Calculated properties

hexagonal Ir3Mo2Rh3 (space group P-6m2, No. 187) | AM05 | density of states N(E) averaged over approximately EF ± 0.4 eV 0.739 states/eV per atom
TiNbW2Al12 (space group Pmmm), +1.5% uniaxial strain along [100] | r2SCAN | density of states N(E) averaged over approximately EF ± 0.4 eV 0.311 states/eV per atom | ΔE vs. the undeformed cell 1.940 meV per atom | tension-positive uniaxial stress 2.648 GPa
monoclinic MgN4Nb2Sc (space group P2/m, No. 10) | HSE06 | density of states N(E) averaged over approximately EF ± 0.4 eV 0.286 states/eV per atom
hexagonal C2Ti3V (space group P63/mmc, No. 194), neutral vanadium-on-titanium antisite defect (6-fold site), 48-atom host supercell | HISS (remark: doubtful: the cells may differ in a second way, such as a distortion that only some of them made, so their differences needn't come from the stated change) | density of states N(E) averaged over approximately EF ± 0.4 eV 0.378 states/eV per atom